(101) ThCr2Si2-type NdCo2P2 surface, 7.1 Å thick layer by PBEsol+DMFT → electronic heat capacity coefficient γ 8.495 mJ/(mol K²)
(111) L12 TiIr3 surface (Pm-3m), 6.6 Å thick layer by PBEsol+DMFT → electronic heat capacity coefficient γ 12.940 mJ/(mol K²)
(110) tetragonal Pt2Ni3 surface (I4/mmm), 3.8 Å thick layer by PBEsol+DMFT → electronic heat capacity coefficient γ 90.65 mJ/(mol K²)
CrHfC2 (I41/amd) by PBEsol+DMFT → electronic heat capacity coefficient γ 21.600 mJ/(mol K²)
Ni7Si (Fm-3m), +2.4% uniaxial strain along [111] by PBEsol+DMFT → electronic heat capacity coefficient γ 67.448 mJ/(mol K²)
NbIr2Ga (I4/mmm) by PBEsol+DMFT → electronic heat capacity coefficient γ 3.168 mJ/(mol K²)
monoclinic Ni7Sn3 (C2/m) by PBEsol+DMFT → electronic heat capacity coefficient γ 18.07 mJ/(mol K²)
(10-10) trigonal Ti2Co3Ga surface (P-3m1), 3.5 Å thick layer by PBEsol+DMFT → electronic heat capacity coefficient γ 28.062 mJ/(mol K²)
orthorhombic SrMn2N3 (Cmcm), same cell size and shape as BaMn2N3 by PBEsol+DMFT → electronic heat capacity coefficient γ 13.050 mJ/(mol K²)
trigonal Hf9Ta2NbO3 (P-3m1) by PBEsol+DMFT → electronic heat capacity coefficient γ 20.10 mJ/(mol K²)
FeNiPd2P2 (P-4m2) by PBEsol+DMFT → electronic heat capacity coefficient γ 2.874 mJ/(mol K²)
cubic TiMo2 (Fd-3m) by PBEsol+DMFT → electronic heat capacity coefficient γ 4.395 mJ/(mol K²)
Mg2Ni4C (I41/amd) by PBEsol+DMFT → electronic heat capacity coefficient γ 12.033 mJ/(mol K²)
tetragonal Mo3Al4 (I4/mmm) by PBEsol+DMFT → electronic heat capacity coefficient γ 12.635 mJ/(mol K²)
orthorhombic FePt3B4 (Pmm2), same cell size and shape as FeNi3B4 by PBEsol+DMFT → electronic heat capacity coefficient γ 7.240 mJ/(mol K²)
tetragonal Mo2Ag2CuAl3 (P4mm) by PBEsol+DMFT → electronic heat capacity coefficient γ 8.488 mJ/(mol K²)
delta-Ni2Al3 by PBEsol+DMFT → electronic heat capacity coefficient γ 3.510 mJ/(mol K²)
tetragonal Ni5GaAs (P4/mmm), same cell size and shape as Ni5MgAs by PBEsol+DMFT → electronic heat capacity coefficient γ 3.920 mJ/(mol K²)
tetragonal CrCo7 (P4/mmm) by PBEsol+DMFT → electronic heat capacity coefficient γ 73.072 mJ/(mol K²)
Co2Pt2Ni3 (R-3m), -2.4% uniaxial strain along [1-100] by PBEsol+DMFT → electronic heat capacity coefficient γ 136.92 mJ/(mol K²)
orthorhombic NiAl3 (Pmmm) by PBEsol+DMFT → electronic heat capacity coefficient γ 3.952 mJ/(mol K²)
1T-VSe2 (P-3m1) by PBEsol+DMFT → electronic heat capacity coefficient γ 11.910 mJ/(mol K²)
(111) cubic NbW surface (Fd-3m), 11.1 Å thick layer by PBEsol+DMFT → electronic heat capacity coefficient γ 4.418 mJ/(mol K²)
tetragonal ZrTi5Fe4Cu2 (I4/mmm) by PBEsol+DMFT → electronic heat capacity coefficient γ 26.23 mJ/(mol K²)
CaFe2Si2 (I4/mmm) by PBEsol+DMFT → electronic heat capacity coefficient γ 20.050 mJ/(mol K²)
(010) orthorhombic CrRh2 surface (Cmcm), 13.7 Å thick layer by PBEsol+DMFT → electronic heat capacity coefficient γ 22.599 mJ/(mol K²)
monoclinic Ta2WMo8 (C2/m) by PBEsol+DMFT → electronic heat capacity coefficient γ 14.29 mJ/(mol K²)
tetragonal NbAgGa2 (P4/mmm) by PBEsol+DMFT → electronic heat capacity coefficient γ 2.648 mJ/(mol K²)
Mo3PtS4Te4 (R3m) by PBEsol+DMFT → electronic heat capacity coefficient γ 6.79 mJ/(mol K²)
monoclinic Ti6C5 (C2/m) by PBEsol+DMFT → electronic heat capacity coefficient γ 7.81 mJ/(mol K²)
NiPt (I41/amd), (001) surface, 3.8 Å film by PBEsol+DMFT → electronic heat capacity coefficient γ 25.96 mJ/(mol K²)
NbRh2Zn (I4/mmm) by PBEsol+DMFT → electronic heat capacity coefficient γ 3.692 mJ/(mol K²)